Calculated properties

Formula, Space group, Theory, Result
monoclinic Gd(OH)S, "P21/m, No. 11", r2SCAN+rVV10, cell volume (8 atoms) 127.0 Å³; volume per atom 15.87 Å³
Mg2ScWO6, R3, SevenNet-0 (machine-learned potential), cell volume (hexagonal axes) 339.5 Å³; number of formula units Z 3
monoclinic TaW2ReS8, "P2/m, No. 10", r2SCAN+D3(BJ), cell volume 218.3 Å³; number of formula units Z 1
tetragonal Cs2RuO2Cl4, "I4/mmm, No. 139", DFT (LDA), cell volume 457.1 Å³; number of atoms in the cell 18
hexagonal TiCuIn, "P63/mmc, No. 194", DFT (LDA), cell volume 93.40 Å³; number of formula units Z 2
tetradymite-type Te2Bi2Se, -, HSE06+D3, cell volume (hexagonal axes) 488.6 Å³; number of formula units Z 3
tetragonal MgTi2Pt9, "P4/mmm, No. 123", DFT-r2SCAN, cell volume 180.7 Å³; number of atoms in the cell 12
tetragonal ZnTi, "P4/nmm, No. 129", DFT-r2SCAN, cell volume (Z = 2) 61.63 Å³